Computed values

* α-Mg2GeO4, Va_Mg center, site 4a at 0 0 0, in the growth that favours it most: r2SCAN with HSE06 band edges defect formation energy at mid-gap 2.83 eV
* SnZnS2, two-dimensional crystal, two layers, parallel, S over a hollow: r2SCAN+rVV10 DOS near EF (about ±0.2 eV) 0.225 states/eV per atom, binding energy per unit area between the two layers 0.336 J m-2
* hexagonal MnPd3 in P6_3/mmc: r2SCAN meta-GGA (remark: doubtful) spin polarization around the Fermi energy -54.44 %
* RhCuAuZn in Pmmm: r2SCAN meta-GGA absorption cross section per unit volume of a small sphere in water from 400 to 700 nm 16 μm²/μm³, absorption cross section per unit volume of a small sphere in water from 700 to 1350 nm 5.8 μm²/μm³